{"formula": "Heusler CeCu2In", "xc": "LDA+SOC", "magnetic moment [μB/formula unit]": 0.03}
{"formula": "CuAu-I-type MnNi", "xc": "SOGGA11", "remark": "other calculations of this phase find no net moment", "magnetic moment [μB/formula unit]": 4.40}